DFT results

- C18H10F2N2O4 [P-1]: r2SCAN+rVV10 effective electron mass at 15° to the [111] direction 4.1 m0, effective electron mass at 22° to the a direction 9.6 m0